Computed values

compound & space group & case & theory & remark & work function [eV] \\
\hline
Y6BSe3S2(10-1) & C2/m & terminated by Y over Y4BSe3S2 & DFT (r2SCAN) & - & 2.6 \\
V3GeN(130) & Cmcm & terminated by Ge over 3 V & DFT (r2SCAN) & - & 4.2 \\
TiV2Se6 & - & neutral point defect Va_V in a sheet, 27-atom cell & DFT (r2SCAN) & - & 5.8 \\
V5Ge3(321) & I4/mcm & - & DFT (r2SCAN) & - & 4.2 \\
TiP-type HfAs(10-10) & P63/mmc & - & DFT (r2SCAN) & - & 4.1 \\
LaTiNi2Ge2(11-20) & P-3m1 & 6.1 Å film & DFT (r2SCAN) & - & 3.8 \\
Zr6TiBi2 & P-62m & (11-20) surface, ending in Zr over 2 Zr & DFT (r2SCAN) & - & 3.2 \\
Fe3Sn & - & (10-10) film, about 9 Å thick, with Ga for the outermost Sn & hybrid DFT (HSE06) & doubtful & 4.4 \\